Formula, Space group, System, Functional, Result
tetragonal Ti4PdSi, P4/mcc, -, r²SCAN, bare Drude plasma energy 2.03 eV; smallest principal Drude plasma energy ħω_p 1.88 eV; first (lowest) plasmon energy 15.36 eV; quasi-static Q_LSPR (−ε1/ε2) at 633 nm 0.12; solar absorptance at zero transmittance 42 %; visible transmittance T_vis at a film thickness of 10 nm 26 %
trigonal CdZnSe2, P3m1, biaxially strained by -3.6% in the (0001) plane, r²SCAN, lowest zone-centre optic mode frequency (negative when imaginary) 37.85 cm-1